When RbFeSe2 (space group C2/c) is calculated with r2SCAN+rVV10, the total spin moment is 0.00 μB per formula unit.

We ran PBEsol on Hf2VTiO8 (space group C222) (remark: another spin order may be lower) and found that its total spin moment per formula unit is 1.00 μB.

We ran r²SCAN on Ti47VBeGe47 (space group Pm) (remark: the magnetic order is undecided) and found that its magnetic moment is 0.06 μB/formula unit.

When PtMoS4 (space group P4_2/mcm) is calculated with r2SCAN+rVV10, the net moment is 0.00 μB/formula unit.

When Co6ZnGaGe4 (space group P6/mmm) is calculated with LDA (remark: another spin order may be lower), the magnetic moment per formula unit is 0.73 μB.

When K2NaSb (space group P4_2/mmc) is calculated with r2SCAN+rVV10, the magnetic moment is 0.00 μB/formula unit.

When SrHI (space group P-6m2) is calculated with r2SCAN+rVV10, the magnetic moment per formula unit is 0.00 μB.

When Ca2SiSe4 (space group Pnma) is calculated with r²SCAN, the magnetic moment is 0.00 μB/formula unit.

We ran r²SCAN on EuTiN2 (space group Pmmn) and found that its magnetic moment is 6.94 μB per formula unit.

We ran r²SCAN on VPdSi (space group Pnma) (remark: other calculations of this phase find no net moment) and found that its net magnetic moment is 1.08 μB/formula unit.

We ran r2SCAN+rVV10 on SrPH (space group R3m) and found that its net moment per formula unit is 0.00 μB.

When Fe2IrNi (space group P2/m) is calculated with PBE (remark: not the ground state), the total spin moment is 5.41 μB/formula unit.

When ThZrBr8 (space group C2) is calculated with r2SCAN+rVV10, the net moment is 0.00 μB/formula unit.

When Cs3MnO4 (space group I-42m) is calculated with mTASK, the net moment per formula unit is 2.0 μB.

We ran TM on TaTiMn4Al2 (space group P4/mmm) (remark: doubtful; another spin order may be lower) and found that its net magnetic moment is 5.00 μB per formula unit.

When BiVP2Br2 (space group Pm) is calculated with r²SCAN, the total magnetic moment is 0.34 μB per formula unit.